Calculations on Pd2Pt2Cu (space group R-3m) with r2SCAN meta-GGA yield an interband ε2 (3 eV) of 10 and an interband ε2 (5 eV) of 4.5.
Calculations on ErSnGe (space group Cmcm) with r2SCAN meta-GGA yield an interband ε2 (3 eV) of 17 and an interband ε2 (5 eV) of 9.3.